First-principles data

[r2SCAN+rVV10] C4H8Cl2N8Zn (P2_1/c, No. 14): unit cell volume = 1044 Å³, number of formula units Z = 4
[r2SCAN+rVV10] Na2CuVS4 (Fddd, No. 70): unit cell volume (64 atoms) = 1334 Å³
[SG4] Pb3SrNb2O9 (P-3m1): conventional cell volume (Z = 1) = 234.6 Å³
[r2SCAN meta-GGA] Ge5Se4Te (I4/mmm, No. 139): unit cell volume = 462.7 Å³, number of formula units Z = 2
[r2SCAN meta-GGA] CaCuP (P63/mmc): volume of the conventional unit cell (6 atoms) = 109.9 Å³
[PBE0] cubic BaTiO3: unit cell volume (Z = 1) = 62.90 Å³
[DFT-LDA] Mg2AsP7 (P1, No. 1): cell volume = 195.1 Å³, number of formula units Z = 1
[r2SCAN+U] Mn3VSb2(PO4)6 (R3, No. 146): volume of the unit cell (hexagonal axes) = 1403 Å³, number of atoms in the cell = 108, volume per atom = 12.99 Å³
[DFT (PBEsol)] CaSr2InO (P4/mmm): unit cell volume (5 atoms) = 128.4 Å³, volume per atom = 25.68 Å³
[r2SCAN meta-GGA] HfTi2Pd4As4 (Pm, No. 6): volume of the unit cell (Z = 1) = 187.8 Å³
[r2SCAN meta-GGA] β1-V2H: volume of the conventional unit cell = 57.30 Å³, number of atoms in the cell = 6
[r2SCAN meta-GGA] BeMg3S2Te2 (R3m, No. 160): cell volume V (hexagonal axes) = 607.1 Å³, number of atoms in the cell = 24, volume per atom = 25.30 Å³
[r2SCAN meta-GGA] BaSnO3 (C2/m, No. 12): unit cell volume (20 atoms) = 333.4 Å³
[HSE06 hybrid DFT] Ag2InGaSeTe3 (P1, No. 1): cell volume V (8 atoms) = 248.0 Å³
[DFT (PBE)] CsYV2O6 (P4/mmm, No. 123): unit cell volume = 119.5 Å³, number of formula units Z = 1
[DFT (PBEsol)] Cr2B (Fddd, No. 70): conventional cell volume = 438.2 Å³, number of atoms in the cell = 48, volume per atom = 9.130 Å³
[r2SCAN meta-GGA] CeRh2As (Pnma, No. 62): unit cell volume (Z = 4) = 287.2 Å³
[r2SCAN+rVV10] C5H9NO3S (P212121): unit-cell volume (76 atoms) = 677.2 Å³
[r2SCAN meta-GGA] Na3Hg (Fm-3m, No. 225): conventional cell volume (16 atoms) = 439.0 Å³
[r2SCAN meta-GGA] WRe2C2 (P6_3/mmc, No. 194): conventional cell volume = 110.8 Å³, number of atoms in the cell = 10
[r2SCAN meta-GGA] CoNi2Cu2 (I4/mmm): cell volume (Z = 2) = 109.1 Å³
[r2SCAN meta-GGA] LiNb3Cl8 (Cmce, No. 64): conventional cell volume = 2314 Å³, number of formula units Z = 8
[r2SCAN meta-GGA] Zr4NS5 (C2/m): cell volume V = 382.2 Å³, number of formula units Z = 2, volume per atom = 19.11 Å³
[PET-OMAD-S (machine-learned potential)] ScYAlN3 (P3m1, No. 156): volume of the unit cell = 67.25 Å³, number of atoms in the cell = 6
[DFT (PBE)] Fe4MnCo2Pt (P4/mmm, No. 123): conventional cell volume (8 atoms) = 98.05 Å³
[DFT (PBE)] ZrRuPtSi2 (I-4m2, No. 119): conventional cell volume = 157.9 Å³, number of atoms in the cell = 10
[r2SCAN+rVV10] SrGeS2 (P2_1/c, No. 14): cell volume V = 388.6 Å³, number of formula units Z = 4, volume per atom = 24.29 Å³
[r2SCAN meta-GGA] La2Y (Cmcm, No. 63): volume of the conventional unit cell = 863.3 Å³, number of atoms in the cell = 24
[DFT-LDA] CaAlSiN3 (Cc, No. 9): unit-cell volume = 273.4 Å³, number of formula units Z = 4, volume per atom = 11.39 Å³
[HSEsol] Ta2Ge (I4/mcm, No. 140): cell volume = 196.5 Å³, number of atoms in the cell = 12
[r2SCAN meta-GGA] LaSc5In6 (Immm): cell volume (Z = 2) = 570.2 Å³
[r2SCAN meta-GGA] Pt6Cu2Be (P-31m, No. 162): conventional cell volume = 125.2 Å³, number of formula units Z = 1